Computed values

CaAgBi (P63mc), Ag on Ca's site, in the growth that favours it most / r2SCAN+rVV10 with HSE06 band edges / defect formation energy E^f for a mid-gap Fermi level 0.37 eV
Zn3BeTe4 (I-42m), Al on Zn's site, site 4d at 0 0.5 0.25, in the growth that favours it most / r2SCAN+rVV10 with HSE06 band edges / defect formation energy E^f for a mid-gap Fermi level 0.56 eV
trigonal BaInGaF6 (P3m1, trigonal), Si-on-Ga substitution, under the most favorable growth conditions for the defect / r2SCAN with HSE06 band edges / defect formation energy E^f for a mid-gap Fermi level 1.11 eV
orthorhombic Lu2WO6 (P212121, orthorhombic), Sm-on-Lu substitution, Wyckoff site 4a, (x, y, z) = (0.04, 0.22, 0.87), atomic chemical potentials minimizing the defect formation energy / r2SCAN with HSE06 band edges (remark: further charges may be stable) / defect formation energy E^f for a mid-gap Fermi level 0.17 eV
orthorhombic Ba3HfF10 (Cmcm, orthorhombic), Sm-on-Ba substitution, 4c site at fractional coordinates (0, 0.11, 0.25), growth optimized for forming this defect / r2SCAN with HSE06 band edges (remark: further charges may be stable) / defect formation energy E^f for a mid-gap Fermi level -1.53 eV
trigonal Pb2(BO3)Br (P321, trigonal), O-site vacancy, under the most favorable growth conditions for the defect / r2SCAN with HSE06 band edges (remark: further charges may be stable) / defect formation energy E^f for a mid-gap Fermi level 2.28 eV
MgBe2Te3 (Cc), I on Te's site, site 4a at 0.36 0.4 0.1, in the growth that favours it most / r2SCAN+rVV10 with HSE06 band edges / defect formation energy E^f for a mid-gap Fermi level 1.10 eV
monoclinic Sc2Se3 (C2/m, monoclinic), Al-on-Sc substitution, Wyckoff site 2a, (x, y, z) = (0, 0, 0), atomic chemical potentials minimizing the defect formation energy / r2SCAN with HSE06 band edges / defect formation energy E^f for a mid-gap Fermi level 0.52 eV
Tb2Ti2O5S2 (I4/mmm), Tb vacancy, in the growth that favours it most / r2SCAN with HSE06 band edges (remark: further charges may be stable) / defect formation energy E^f for a mid-gap Fermi level 2.54 eV
tetragonal CdZnGe2P4 (I-4, tetragonal), Ge-site vacancy, Wyckoff position 2d (0, 0.5, 0.75), growth conditions most favorable for the defect / r2SCAN with HSE06 band edges / defect formation energy E^f for a mid-gap Fermi level 1.72 eV
B1 CdS, Cd-on-S antisite, under the most favorable growth conditions for the defect / r2SCAN with HSE06 band edges / defect formation energy E^f for a mid-gap Fermi level -0.15 eV
orthorhombic BaB2Se6 (Cmce, orthorhombic), Sb-on-Se substitution, 16g site at (0.21, 0.19, 0.59), under growth conditions most favorable to the defect / r2SCAN with HSE06 band edges / defect formation energy E^f for a mid-gap Fermi level 2.10 eV
In2Se2S (I41md), N on Se's site, in the growth that favours it most / r2SCAN+rVV10 with HSE06 band edges / defect formation energy E^f for a mid-gap Fermi level 2.96 eV
CdZnTe2 (Cm), Te vacancy, site 2a at 0.31 0 0.32, in the growth that favours it most / r2SCAN+rVV10 with HSE06 band edges (remark: further charges may be stable) / defect formation energy E^f for a mid-gap Fermi level 1.96 eV
orthorhombic Sr3TeS2 (Immm, orthorhombic), N-on-Te substitution, under the most favorable growth conditions for the defect / r2SCAN+rVV10 with HSE06 band edges / defect formation energy E^f for a mid-gap Fermi level 1.56 eV
orthorhombic Cu2CdGeSe4 (Pmn21, orthorhombic), Ge-site vacancy, under the most favorable growth conditions for the defect / r2SCAN with HSE06 band edges (remark: further charges may be stable) / defect formation energy E^f for a mid-gap Fermi level 3.16 eV
GaAl7N8 (Cm), Mg on Ga's site, in the growth that favours it most / r2SCAN with HSE06 band edges (remark: further charges may be stable) / defect formation energy E^f for a mid-gap Fermi level 0.50 eV
stannite Cu2CdSnSe4 (I-42m, tetragonal), Li-on-Cd substitution, under the most favorable growth conditions for the defect / r2SCAN with HSE06 band edges / defect formation energy E^f for a mid-gap Fermi level 0.34 eV
CdSnAsP (I212121), As vacancy, in the growth that favours it most / r2SCAN+rVV10 with HSE06 band edges / defect formation energy E^f for a mid-gap Fermi level 1.40 eV
monoclinic Cu2ZnIn2S5 (Cm, monoclinic), Zn-on-In antisite, Wyckoff site 2a, (x, y, z) = (0.8, 0, 0.82), atomic chemical potentials minimizing the defect formation energy / r2SCAN with HSE06 band edges / defect formation energy E^f for a mid-gap Fermi level -0.11 eV
LaSb3O9 (Cmcm), Mg on La's site, in the growth that favours it most / r2SCAN with HSE06 band edges (remark: further charges may be stable) / defect formation energy E^f for a mid-gap Fermi level 2.84 eV
Cd4Te2SeS (I-42m), F on Se's site, in the growth that favours it most / r2SCAN+rVV10 with HSE06 band edges / defect formation energy E^f for a mid-gap Fermi level 0.87 eV
MgBeSe2 (I-42d), Se vacancy, in the growth that favours it most / r2SCAN with HSE06 band edges (remark: further charges may be stable) / defect formation energy E^f for a mid-gap Fermi level 2.48 eV
triclinic La2Si2O7 (P1, triclinic), Zr-on-La substitution, Wyckoff site 1a, (x, y, z) = (0.31, 0.0, 0.49), atomic chemical potentials minimizing the defect formation energy / r2SCAN with HSE06 band edges (remark: further charges may be stable) / defect formation energy E^f for a mid-gap Fermi level 0.16 eV